Calculated properties

Within the study of adsorption in HSE06 (starting from r2SCAN+rVV10's structures), tetragonal ZnBeSe2 (112) (P-4m2, No. 115) is found to have a hybrid-DFT (HSE06) adsorption energy for *O of 1.49 eV, a hybrid-DFT (HSE06) adsorption energy for *S of 0.85 eV and an E_ads(O) − E_ads(S) (HSE06) of 0.63 eV.
Within the study of adsorption in HSE06 (starting from r2SCAN's structures), monoclinic ZnSiAsP (010) (Cc, No. 9) is found to have a hybrid-DFT (HSE06) adsorption energy for *O of 0.41 eV, a hybrid-DFT (HSE06) adsorption energy for *S of -0.04 eV and an E_ads(O) − E_ads(S) (HSE06) of 0.448 eV.
cubic Pb7SnTe8 (100) (Fm-3m, No. 225) was studied in the study of adsorption in HSE06 (starting from r2SCAN+rVV10's structures), where its hybrid-DFT (HSE06) adsorption energy for *O equals 2.19 eV.